Crystal  Symmetry  Theory  Result
YAgS2  P2/m  HSE  unit-cell volume (Z = 2) 187.9 Å³; volume per atom 23.49 Å³
GeC  R3m  GFN1-xTB (tight binding)  unit-cell volume (hexagonal axes) 670.9 Å³; number of atoms in the cell 54
VReS4  No. 62  r2SCAN+rVV10  unit-cell volume 420.7 Å³; number of formula units Z 4; volume per atom 17.53 Å³
NaInSb4  C2/c  r2SCAN+rVV10  unit-cell volume (24 atoms) 790.3 Å³
Mn$_{2}$Mg$_{3}$N$_{4}$  P4$_{2}$/n, no. 86  r²SCAN  unit-cell volume (36 atoms) 376.2 Å³
wurtzite HgSe  -  PET-OMAD-S (machine-learned potential)  unit-cell volume 115.3 Å³; number of atoms in the cell 4
ZnMgSr$_{4}$N$_{4}$  Cmmm, no. 65  r²SCAN  unit-cell volume 392.4 Å³; number of formula units Z 2; volume per atom 19.62 Å³
Be4TeSe3  P-43m  GGA-PBEsol  unit-cell volume (8 atoms) 145.4 Å³
MoO$_{3}$  R3m, no. 160  r2SCAN+rVV10  unit-cell volume (hexagonal axes, 12 atoms) 169.3 Å³
PtV$_{8}$  I4/mmm, no. 139  GGA-PBEsol  unit-cell volume 235.8 Å³; number of formula units Z 2; volume per atom 13.10 Å³
TmRh3B  Pm-3m  r²SCAN  unit-cell volume 71.20 Å³; number of atoms in the cell 5
Al$_{5}$Ta$_{3}$  P4/mmm, no. 123  revTPSS  unit-cell volume (8 atoms) 128.4 Å³
In5C3N  P63mc  GGA-PBEsol  unit-cell volume (Z = 2) 297.2 Å³
Ti2Si  P4/nmm  LDA  unit-cell volume 89.22 Å³; number of atoms in the cell 6
Ag$_{4}$MgSb  C2/m, no. 12  r²SCAN  unit-cell volume 228.4 Å³; number of formula units Z 2
ordered Hf$_{0.75}$Ti$_{0.25}$S$_{2}$  Pmm2, no. 25  GGA-PBE  unit-cell volume 318.2 Å³; number of atoms in the cell 12; volume per atom 26.52 Å³